DFT results

When monoclinic C3La2Ta2 (C2/m, #12) is calculated with DFT (r2SCAN), the energy of formation is -0.4 eV per atom.
When rhombohedral GeIn2S5Sn (R3m, #160) is calculated with optB88-vdW, the energy of formation is -0.6 eV per atom.
We ran DFT (r2SCAN) on orthorhombic La4Pt7 (C222, #21) and found that its energy of formation is -1.2 eV per atom.
When orthorhombic AlFe2Pd5 (Pbam, #55) is calculated with DFT (r2SCAN), the energy of formation is -0.4 eV per atom.
When tetragonal Co2PdY5 (I4/mcm, #140) is calculated with DFT (r2SCAN), the energy of formation is -0.3 eV per atom.
When triclinic ordered CuAlTe0.5Se0.5S (P1, #1) is calculated with DFT (r2SCAN), the energy of formation is -0.8 eV per atom.
We ran rVV10 on HfZr3Se12 (Cm) and found that its energy of formation is -1.0 eV per atom.
When triclinic O7Se2Tl2 (P1, #1) is calculated with DFT (r2SCAN), the energy of formation is -0.8 eV per atom.
We ran DFT (PBEsol) on rhombohedral AgAl4ScSe8 (R3m, #160) and found that its energy of formation is -0.9 eV per atom.
When SrIrIn6 (Pmma) is calculated with DFT (r2SCAN), the energy of formation is -0.4 eV per atom.
When monoclinic Br2H2SSeTl4 (Pm, #6) is calculated with MACE-MPA-0 (machine-learned potential), the energy of formation is -0.6 eV per atom.
We ran DFT (r2SCAN) on trigonal Br3Cu3I3Tm (P-31m, #162) and found that its energy of formation is -1.0 eV per atom.